r²SCAN+rVV10 run on ScNiAs [Pnma] finished: unit cell volume (Z = 4) = 180.1 Å³, volume per atom = 15.01 Å³
PBEsol+D3(BJ) run on AlBP2 [No. 160] finished: unit cell volume (hexagonal axes, 12 atoms) = 185.8 Å³
SevenNet-0 (machine-learned potential) run on La2PtPdBi2 [No. 160] finished: cell volume V (hexagonal axes) = 509.0 Å³, number of atoms in the cell = 18, volume per atom = 28.28 Å³
r2SCAN run on Fe4Pd5 [No. 139] finished: unit cell volume (18 atoms) = 250.2 Å³, volume per atom = 13.90 Å³
HSE06 run on HgCd3Zn4Te8 [R3m] finished: unit-cell volume (hexagonal axes, 48 atoms) = 1540 Å³
r2SCAN run on Na2MgCdF6 [No. 14] finished: unit cell volume (20 atoms) = 248.8 Å³
LDA run on Sc2VAlN [No. 123] finished: cell volume V = 72.91 Å³, number of atoms in the cell = 5
vdW-DF3-opt1 run on Y4InS3 [I4/mmm] finished: unit cell volume (Z = 2) = 363.4 Å³, volume per atom = 22.71 Å³
MS-PBEl run on pyrite platinum diphosphide finished: cell volume V = 185.6 Å³, number of formula units Z = 4
LDA run on InBi (indium bismuthide) [No. 225] finished: unit-cell volume = 233.1 Å³, number of atoms in the cell = 8, volume per atom = 29.14 Å³
r2SCAN run on CsInTe2 [No. 122] finished: unit cell volume (Z = 4) = 709.4 Å³
r²SCAN+U run on K2LiCrF6 [No. 123] finished: volume of the unit cell = 128.1 Å³, number of atoms in the cell = 10
r2SCAN run on HfNb5C3N3 [No. 8] finished: cell volume = 269.1 Å³, number of formula units Z = 2
MACE-MPA-0 (machine-learned potential) run on Sr3Zr3In2C2 [P-4m2] finished: volume of the conventional unit cell (Z = 1) = 240.6 Å³
MACE-MPA-0+D3(BJ) (machine-learned potential) run on AgAuGa2O4 [No. 5] finished: volume of the conventional unit cell = 257.9 Å³, number of formula units Z = 2
PBE run on Ni (nickel) finished: unit-cell volume (4 atoms) = 43.50 Å³
r2SCAN run on TaMnFe2C [No. 123] finished: cell volume V (5 atoms) = 56.00 Å³
r²SCAN+D3(BJ)-ATM run on CaNb2O6 (calcium metaniobate) [No. 12] finished: cell volume V = 245.9 Å³, number of formula units Z = 2, volume per atom = 13.66 Å³
SevenNet-l3i5 (machine-learned potential) run on Mg6Pd4ZnCdSi4 [No. 8] finished: cell volume V = 547.5 Å³, number of formula units Z = 2, volume per atom = 17.11 Å³
SevenNet-0 (machine-learned potential) run on LaY3In4O12 [No. 6] finished: volume of the unit cell (Z = 1) = 273.7 Å³
r2SCAN run on La8Po3O8Se [No. 123] finished: unit-cell volume = 451.2 Å³, number of formula units Z = 1
r2SCAN run on ordered Cd0.5Hg0.5Te [No. 156] finished: unit cell volume (4 atoms) = 141.6 Å³
LAK run on UAs2 (uranium diarsenide) [No. 129] finished: volume of the unit cell (Z = 2) = 139.7 Å³
vdW-DF3-opt2 run on Ga5BN6 [No. 189] finished: cell volume V = 151.7 Å³, number of atoms in the cell = 12